Computed values

DFT-r2SCAN predicts that TiW7 intermetallic (No. 123) has a N(E_F) with SOC of 0.33 per eV per atom and an E_coh (SOC) of 7.29 eV atom⁻¹.